First-principles data

[optPBE-vdW] ScZr2Al [I-4m2, tetragonal]: cell volume V = 169.7 Å³, number of formula units Z = 2
[DFT-PBEsol] U3Fe2NiAl3 [P-62m, hexagonal] (remark: doubtful): unit cell volume (9 atoms) = 144.5 Å³, volume per atom = 16.05 Å³
[r2SCAN+rVV10] CV2 [P-3m1, trigonal]: volume of the conventional unit cell = 32.15 Å³, number of atoms in the cell = 3
[DFT (LDA)] fluorite-type cobalt disilicide [Fm-3m, cubic]: conventional cell volume = 147.3 Å³, number of atoms in the cell = 12
[EAM (force field)] CoPd7 [I4/mmm, tetragonal]: unit-cell volume (16 atoms) = 229.4 Å³, volume per atom = 14.34 Å³
[SOGGA] CuAu3Ag8 [C2/m, monoclinic]: volume of the conventional unit cell (Z = 2) = 385.1 Å³, volume per atom = 16.05 Å³
[DFT-r2SCAN] PtPdNi2Ge4 [Pm, monoclinic]: volume of the unit cell (8 atoms) = 118.6 Å³
[SevenNet-l3i5 (machine-learned potential)] Y2Hf4C3N3 [P2/m]: conventional cell volume (Z = 1) = 158.0 Å³
[DFT-PBE] Ir2NiSi6 [P-3m1]: cell volume V = 134.7 Å³, number of atoms in the cell = 9
[PET-MAD-S 1.6 (machine-learned potential)] BaCd2AgGe [I4mm]: unit cell volume (Z = 2) = 252.0 Å³
[MS-PBEl] Cd3ZnTe4 [I-42m, tetragonal]: unit cell volume = 539.4 Å³, number of formula units Z = 2
[OFR2] LuRuZn4 [F-43m, cubic]: conventional cell volume (Z = 4) = 353.3 Å³, volume per atom = 14.72 Å³
[DFT (LDA)] niobium(IV) selenide (NbSe2) [Cm, monoclinic]: unit cell volume (6 atoms) = 122.9 Å³
[DFT-PBEsol] Pb3SnSe3Te [Amm2, orthorhombic]: unit cell volume = 465.1 Å³, number of atoms in the cell = 16
[r2SCAN+U] KBiFe2O5 [R3, rhombohedral]: volume of the unit cell (hexagonal axes) = 818.6 Å³, number of formula units Z = 6, volume per atom = 15.16 Å³
[DFT-r2SCAN] FeSc2Ge2 [Immm, orthorhombic]: volume of the conventional unit cell = 175.5 Å³, number of formula units Z = 2